compound, space group, method, result
rock-salt InN, Fm-3m, PBEsol, cell volume 100.4 Å³; number of atoms in the cell 8
tetragonal NaCsClI, P4/mmm, PET-OMAD-S (machine-learned potential), unit-cell volume (4 atoms) 169.8 Å³
tetragonal Al4P3As, P-4m2, PBEsol, unit cell volume (8 atoms) 168.5 Å³; volume per atom 21.06 Å³
orthorhombic Rb2BeO2, Ibam, PBEsol, volume of the conventional unit cell 337.3 Å³; number of formula units Z 4; volume per atom 16.86 Å³